At the DFT (r2SCAN) level, Rh₂CoSn in I4/mmm shows a mean phonon frequency (Rh) of 149 cm-1, a mean phonon frequency (Co) of 173 cm-1 and a mean phonon frequency (Sn) of 158 cm-1.

At the r²SCAN+rVV10 level, V₄SiTe₄ in Pbam shows a mean phonon frequency (V) of 243 cm-1, a mean phonon frequency (Si) of 421 cm-1 and a mean phonon frequency (Te) of 108 cm-1.

According to r²SCAN+rVV10, AuGaSe₂ in Cc has a mean phonon frequency (Au) of 70 cm-1, a mean phonon frequency (Ga) of 170 cm-1 and a mean phonon frequency (Se) of 162 cm-1.

According to DFT (r2SCAN), In₃GaN₄ in Cm has a mean phonon frequency (In) of 163 cm-1, a mean phonon frequency (Ga) of 212 cm-1 and a mean phonon frequency (N) of 526 cm-1.

According to DFT (r2SCAN), RhSbTe in P213 has a mean phonon frequency (Rh) of 177 cm-1, a mean phonon frequency (Sb) of 147 cm-1 and a mean phonon frequency (Te) of 144 cm-1.

At the r²SCAN+rVV10 level, NaAg₃HfSe₄ in P4̄3m shows a mean phonon frequency (Na) of 136 cm-1, a mean phonon frequency (Ag) of 81 cm-1, a mean phonon frequency (Hf) of 136 cm-1 and a mean phonon frequency (Se) of 148 cm-1.

At the DFT (r2SCAN) level, LaSn2 in Cmmm shows a mean phonon frequency (La) of 106 cm-1 and a mean phonon frequency (Sn) of 90 cm-1.

According to DFT (r2SCAN), K₃ReO₂(CN)₄ in P1̄ has a mean phonon frequency (K) of 113 cm-1, a mean phonon frequency (Re) of 151 cm-1, a mean phonon frequency (C) of 709 cm-1, a mean phonon frequency (O) of 414 cm-1 and a mean phonon frequency (N) of 501 cm-1.

According to r²SCAN+rVV10, Ba2TeS in R-3m has a mean phonon frequency (Ba) of 85 cm-1, a mean phonon frequency (Te) of 88 cm-1 and a mean phonon frequency (S) of 163 cm-1.

According to DFT (r2SCAN), Ag3SbS4 in I-42m has a mean phonon frequency (Ag) of 64 cm-1, a mean phonon frequency (Sb) of 150 cm-1 and a mean phonon frequency (S) of 230 cm-1.

According to r²SCAN+rVV10, InSiTe₃ in C2/m has a mean phonon frequency (In) of 94 cm-1, a mean phonon frequency (Si) of 332 cm-1 and a mean phonon frequency (Te) of 99 cm-1.

According to DFT (r2SCAN), Ag₂MgSiS₄ in I4̄ has a mean phonon frequency (Ag) of 66 cm-1, a mean phonon frequency (Mg) of 254 cm-1, a mean phonon frequency (Si) of 385 cm-1 and a mean phonon frequency (S) of 258 cm-1.

At the r²SCAN+U level, GaCrGeO₆ in P4₂nm shows a mean phonon frequency (Ga) of 224 cm-1, a mean phonon frequency (Cr) of 327 cm-1, a mean phonon frequency (Ge) of 252 cm-1 and a mean phonon frequency (O) of 485 cm-1.

At the DFT (r2SCAN) level, TiFeIrAl in F4̄3m shows a mean phonon frequency (Ti) of 285 cm-1, a mean phonon frequency (Fe) of 237 cm-1, a mean phonon frequency (Ir) of 150 cm-1 and a mean phonon frequency (Al) of 332 cm-1.

At the DFT (r2SCAN) level, SrVHTeO6 in P21/c shows a mean phonon frequency (Sr) of 128 cm-1, a mean phonon frequency (V) of 420 cm-1, a mean phonon frequency (H) of 1618 cm-1, a mean phonon frequency (Te) of 170 cm-1 and a mean phonon frequency (O) of 415 cm-1.

At the DFT (r2SCAN) level, half-Heusler TaRuSb shows a mean phonon frequency (Ta) of 140 cm-1, a mean phonon frequency (Ru) of 205 cm-1 and a mean phonon frequency (Sb) of 165 cm-1.